{"formula": "Ti3Fe2Zn", "sg": "P4/mmm", "xc": "PET-OMat-S (machine-learned potential)", "unit cell volume [Å³]": 82.56, "number of atoms in the cell": 6}
{"formula": "LaTiO₃", "sg": "C2/m, monoclinic", "xc": "PBEsol", "unit cell volume [Å³]": 295.4, "number of atoms in the cell": 20, "volume per atom [Å³]": 14.77}
{"formula": "Cs₂PbF₆", "sg": "Fm3̄m, cubic", "xc": "PET-OMAD-S (machine-learned potential)", "unit cell volume [Å³]": 789.3, "number of atoms in the cell": 36}
{"formula": "Co₂ZrSi₂", "sg": "I4/mmm, tetragonal", "xc": "HISS", "unit cell volume (10 atoms) [Å³]": 129.3, "volume per atom [Å³]": 12.93}
{"formula": "Bi₂SeO₆", "sg": "Ccce, orthorhombic", "xc": "r²SCAN+D4", "unit cell volume [Å³]": 496.4, "number of atoms in the cell": 36, "volume per atom [Å³]": 13.79}
{"formula": "Li₄Ag₂Al", "sg": "Cmmm, orthorhombic", "xc": "r²SCAN+rVV10", "unit cell volume (Z = 2) [Å³]": 245.1}
{"formula": "monoclinic ZrO₂", "xc": "LDA", "unit cell volume (12 atoms) [Å³]": 134.6}
{"formula": "ZrSi₂O₆", "sg": "C222, orthorhombic", "xc": "PBEsol", "unit cell volume [Å³]": 309.3, "number of formula units Z": 2, "volume per atom [Å³]": 17.19}
{"formula": "NaYRuH6", "sg": "F-43m", "xc": "PBEsol", "unit cell volume (36 atoms) [Å³]": 333.6, "volume per atom [Å³]": 9.266}
{"formula": "Al₂Si₈C₉O", "sg": "P3m1, trigonal", "xc": "r²SCAN+rVV10", "unit cell volume (Z = 2) [Å³]": 414.8}
{"formula": "Ag₃Al₅", "sg": "Fmm2, orthorhombic", "xc": "EAM (force field)", "unit cell volume [Å³]": 533.6, "number of formula units Z": 4}
{"formula": "AgHg₂ScSe₂S₂", "sg": "P1, triclinic", "xc": "PET-OMAD-S (machine-learned potential)", "unit cell volume (16 atoms) [Å³]": 411.1}
{"formula": "marcasite-type FeP2", "sg": "Pnnm", "xc": "PET-MAD-S 1.6+D3(BJ) (machine-learned potential)", "unit cell volume (6 atoms) [Å³]": 73.95}
{"formula": "D03-ordered Fe₃Al", "xc": "r2SCAN", "unit cell volume (16 atoms) [Å³]": 193.6}
{"formula": "ZrNiSi", "sg": "Pnma, orthorhombic", "xc": "r2SCAN", "unit cell volume (Z = 4) [Å³]": 178.2}
{"formula": "AgIn5S4Se4", "sg": "P-42m", "xc": "PET-OMat-S (machine-learned potential)", "unit cell volume (Z = 1) [Å³]": 401.0, "volume per atom [Å³]": 28.64}
{"formula": "Co₂IrAl₃", "sg": "P4/mmm, tetragonal", "xc": "HSE06", "unit cell volume [Å³]": 72.59, "number of atoms in the cell": 6, "volume per atom [Å³]": 12.10}
{"formula": "MgB₄", "sg": "Pnma, orthorhombic", "xc": "r2SCAN", "unit cell volume [Å³]": 177.6, "number of formula units Z": 4}
{"formula": "ScTaC₂", "sg": "P4/mmm, tetragonal", "xc": "r2SCAN", "unit cell volume (4 atoms) [Å³]": 46.12}
{"formula": "Er₂Mo₂C₃", "sg": "C2/m, monoclinic", "xc": "r2SCAN", "unit cell volume [Å³]": 202.2, "number of atoms in the cell": 14, "volume per atom [Å³]": 14.44}
{"formula": "SnSi₂Ge₃", "sg": "C222₁, orthorhombic", "xc": "revPBE", "unit cell volume [Å³]": 596.7, "number of atoms in the cell": 24}
{"formula": "K₂Ag₂TiS₄", "sg": "C222, orthorhombic", "xc": "HSE06", "unit cell volume (Z = 2) [Å³]": 468.2}
{"formula": "Ba₃Fe₂SnO₉", "sg": "P3̄m1, trigonal", "xc": "PBEsol", "unit cell volume [Å³]": 189.0, "number of formula units Z": 1, "volume per atom [Å³]": 12.60}
{"formula": "Pt₄Ni₄Ge₃V₅", "sg": "Pm, monoclinic", "xc": "MACE-MPA-0 (machine-learned potential)", "unit cell volume (Z = 1) [Å³]": 217.3, "volume per atom [Å³]": 13.58}